{"compound": "cubic yttrium indium telluride Y2InTe4", "space_group": "Fd-3m, #227", "method": "r2SCAN+rVV10", "reflectance (λ = 450 nm) [%]": 40, "reflectance (λ = 550 nm) [%]": 32, "reflectance (λ = 633 nm) [%]": 27, "reflectance (λ = 650 nm) [%]": 26}
{"compound": "monoclinic manganese palladium oxide Mn2Pd3O8", "space_group": "C2/m, #12", "system": "at 300 K", "method": "r2SCAN+U", "upper cut-off frequency enclosing 50% of the integrated spectral thermal conductivity κ(ω) [cm⁻¹]": 63, "upper cut-off frequency enclosing 90% of the integrated spectral thermal conductivity κ(ω) [cm⁻¹]": 149}
{"compound": "orthorhombic cesium rubidium aluminum arsenide Cs2RbAlAs2", "space_group": "Ibam, #72", "method": "r2SCAN+rVV10 shifted to the HSE06 gap", "long-wavelength refractive index": 2.54, "high-frequency dielectric constant ε∞": 6.47, "refractive index at a wavelength of 589 nm": 3.01, "long-wavelength refractive-index anisotropy": 0.131, "birefringence Δn at 589 nm": 0.305, "energy at which direct absorption first reaches 1 per micrometre [eV]": 1.73}
{"compound": "La2RuPt3Al4", "space_group": "P-4m2", "method": "DFT-r2SCAN", "shear modulus μ [GPa]": 39.7, "Young's modulus [GPa]": 108, "transverse contraction ratio": 0.36, "mass per unit volume [g/cc]": 9.24, "inverse volume compressibility [GPa]": 126, "universal anisotropy factor AU": 0.03}
{"compound": "cubic copper manganese oxide Cu6MnO8", "space_group": "Fm-3m, #225", "method": "r2SCAN+U", "net magnetization [T]": 0.14, "DOS spin polarization at EF [%]": -5}
{"compound": "rhombohedral Ba2Mg5Zn12 intermetallic", "space_group": "R-3m, #166", "method": "DFT-r2SCAN", "heat of formation [eV atom⁻¹]": -0.1}
{"compound": "Sr2YGaS5", "space_group": "Cmc21", "system": "at 300 K", "method": "DFT-r2SCAN", "upper cut-off frequency enclosing 50% of the integrated spectral thermal conductivity κ(ω) [cm⁻¹]": 48, "upper cut-off frequency enclosing 90% of the integrated spectral thermal conductivity κ(ω) [cm⁻¹]": 131}
{"compound": "AgCuSnF6", "space_group": "P-31c", "method": "DFT-r2SCAN", "inverse volume compressibility [GPa]": 34.7}